{"formula": "TaRu2Pt", "sg": "P4/mmm", "xc": "DFT-r2SCAN", "calculated fundamental gap including spin–orbit effects [eV]": 0.00}